valentinite (Sb2O3), S_O center, 8e (0.15, 0.06, 0.86), under optimal growth conditions for forming this defect by r2SCAN with HSE06 band edges (remark: further charges may be stable) → ΔE_f(q = +2) with the Fermi energy at the VBM -0.49 eV, ΔE_f(q = +1) with the Fermi energy at the VBM 0.08 eV, ΔE_f(q = 0) with the Fermi energy at the VBM 0.67 eV